Calculated properties

compound; space group; theory; remark; total magnetic moment per formula unit [Bohr magnetons]
tetragonal Ge4MnNi3Y2; P-4m2, #115; MS-PBEl; other calculations of this phase find no net moment; 3.18
TiNiRuPt; Pmmm; DFT-r2SCAN; -; 0.61